β-LaSc3(BO3)4 [R32]; HSE06; unit-cell volume (hexagonal axes, Z = 3) 667.2 Å³
Sr<sub>2</sub>Bi<sub>2</sub>O<sub>2</sub>Te<sub>3</sub> [No. 12]; PBE; unit-cell volume 525.6 Å³; number of atoms in the cell 18